Calculated properties

compound  space group  system  method  remark  result
kermesite (Sb2OS2)  -  F substituting for O (F_{O}), Wyck. 2i, x/a = 0.03, y/b = 0.4, z/c = 0.07  DD-RSH-CAM  further charges may be stable  transition level above valence band (+1/0) 2.16 eV; transition level below conduction band (+1/0) 0.01 eV
Rh2O3(II)-type Al2O3  -  interstitial Al (Al_{i})  r²SCAN with HSE06 band edges  further charges may be stable  transition level above valence band (+3/+2) 4.77 eV; transition level below conduction band (+3/+2) 2.72 eV; transition level above valence band (+2/+1) 5.70 eV; transition level below conduction band (+2/+1) 1.79 eV; transition level above valence band (+1/0) 7.45 eV; transition level below conduction band (+1/0) 0.04 eV
Cd2Si2AsP3  C2, no. 5  Ce substituting for Cd (Ce_{Cd})  HSE06  -  transition level above valence band (+1/0) 1.85 eV; transition level below conduction band (+1/0) 0.06 eV
silver copper gallium selenide AgCuGa2Se4  I-4, no. 82  F substituting for Se (F_{Se})  HSE06  -  transition level above valence band (+1/-1) 1.17 eV; transition level below conduction band (+1/-1) 0.13 eV
Na3AsS3  P213, no. 198  As on the S site (As_{S})  HSE06  -  transition level above valence band (+3/+2) 0.21 eV; transition level below conduction band (+3/+2) 3.22 eV; transition level above valence band (+2/+1) 0.41 eV; transition level below conduction band (+2/+1) 3.02 eV; transition level above valence band (+1/0) 1.47 eV; transition level below conduction band (+1/0) 1.96 eV
double perovskite Ba2ZnMoO6  -  vacant Mo site (Va_{Mo})  r²SCAN with HSE06 band edges  -  transition level above valence band (-2/-6) 2.33 eV; transition level below conduction band (-2/-6) 1.30 eV
Sr3P6O6N8  P-3, no. 147  interstitial N (N_{i})  r²SCAN with HSE06 band edges  further charges may be stable  transition level above valence band (-1/-3) 2.18 eV; transition level below conduction band (-1/-3) 3.83 eV
calcium silver oxide CaAg2O4  I41/a, no. 88  Ag on the Ca site (Ag_{Ca})  HSE06  -  transition level above valence band (+2/+1) 0.16 eV; transition level below conduction band (+2/+1) 2.32 eV; transition level above valence band (+1/0) 0.76 eV; transition level below conduction band (+1/0) 1.72 eV; transition level above valence band (0/-1) 1.88 eV; transition level below conduction band (0/-1) 0.60 eV
strontium molybdenum nitride Sr5Mo2N7  P-1, no. 2  C substituting for N (C_{N}), Wyck. 2i, x/a = 0.03, y/b = 0.55, z/c = 0.82  r²SCAN with HSE06 band edges  -  transition level above valence band (0/-1) 1.05 eV; transition level below conduction band (0/-1) 1.04 eV
Zr16.67Si16.67O66.67 glass (at.%)  -  interstitial Cu (Cu_{i}), site-to-site average  HSE06  this method failed its lab check; a learned potential made the glass; the carrier often lies away from the defect  transition level above valence band (+3/+2) 0.36 eV; transition level below conduction band (+3/+2) 5.20 eV
barium zinc platinum oxide Ba3ZnPtO6  R-3c, no. 167  vacant Zn site (Va_{Zn})  DD-RSH-CAM  further charges may be stable  transition level above valence band (+1/0) 0.67 eV; transition level below conduction band (+1/0) 4.87 eV; transition level above valence band (0/-1) 1.42 eV; transition level below conduction band (0/-1) 4.12 eV; transition level above valence band (-1/-2) 1.75 eV; transition level below conduction band (-1/-2) 3.79 eV
fluorite CeO2  -  interstitial H (H_{i})  HSE06  -  transition level above valence band (+1/0) 2.89 eV; transition level below conduction band (+1/0) 0.62 eV